First-principles data

K₂OsO₂(OH)₄ (space group #139) by r²SCAN => E_hull 250 meV/atom, cohesive energy (E_coh) 3.87 eV atom⁻¹, mass density 4.41 g/cm3, formation energy E_f calculated with spin–orbit coupling (SOC) -1.094 eV atom⁻¹
NaLi₂PuCl₆ (space group #146) by r²SCAN => E_hull 26 meV/atom, cohesive energy (E_coh) 3.73 eV atom⁻¹, mass density 3.46 g/cm3, formation energy E_f calculated with spin–orbit coupling (SOC) -2.195 eV atom⁻¹